First-principles data

Crystal, Symmetry, Theory, Result
cubic CoMoTa2, Fm-3m, DFT (r2SCAN), E_hull 56 meV/atom; energy of cohesion 6.71 eV atom⁻¹; density of states at the Fermi level 0.57 per eV per atom; bare electronic specific heat coefficient γ 5.40 mJ/(mol K²); D_calc 13.76 g/cm^3; ΔE_f with SOC -0.156 eV atom⁻¹
tetragonal AgMgBaAs2, I-4m2, DFT (r2SCAN), E_hull 72 meV/atom; energy of cohesion 3.27 eV atom⁻¹; density of states at the Fermi level 0.45 per eV per atom; bare electronic specific heat coefficient γ 5.25 mJ/(mol K²); D_calc 5.69 g/cm^3
tetragonal Al2ZrHf2, P4/mbm, DFT (r2SCAN), E_hull 67 meV/atom; energy of cohesion 5.50 eV atom⁻¹; density of states at the Fermi level 0.92 per eV per atom; bare electronic specific heat coefficient γ 10.85 mJ/(mol K²); D_calc 8.38 g/cm^3; ΔE_f with SOC -0.382 eV atom⁻¹
cubic InY3N, Pm-3m, DFT (r2SCAN), E_hull 0.0 meV/atom; energy of cohesion 5.09 eV atom⁻¹; density of states at the Fermi level 0.40 per eV per atom; bare electronic specific heat coefficient γ 4.65 mJ/(mol K²); D_calc 5.90 g/cm^3
orthorhombic Ni2MnMg2, Immm, DFT (r2SCAN), E_hull 87 meV/atom; energy of cohesion 3.29 eV atom⁻¹; density of states at the Fermi level 0.44 per eV per atom; bare electronic specific heat coefficient γ 5.20 mJ/(mol K²); D_calc 4.84 g/cm^3
rhombohedral AlCo3Fe5Zr3, R3m, DFT (r2SCAN), E_hull 84 meV/atom; energy of cohesion 5.07 eV atom⁻¹; density of states at the Fermi level 0.68 per eV per atom; bare electronic specific heat coefficient γ 19.3 mJ/(mol K²); D_calc 7.47 g/cm^3
monoclinic Y6SbTe3S2, C2/m, r2SCAN+rVV10, E_hull 53 meV/atom; energy of cohesion 5.32 eV atom⁻¹; density of states at the Fermi level 0.40 per eV per atom; bare electronic specific heat coefficient γ 11.3 mJ/(mol K²); D_calc 5.80 g/cm^3; ΔE_f with SOC -1.773 eV atom⁻¹
orthorhombic Y3SiTe2, Immm, r2SCAN+rVV10, E_hull 20 meV/atom; energy of cohesion 5.25 eV atom⁻¹; density of states at the Fermi level 0.33 per eV per atom; bare electronic specific heat coefficient γ 4.68 mJ/(mol K²); D_calc 5.48 g/cm^3; ΔE_f with SOC -1.434 eV atom⁻¹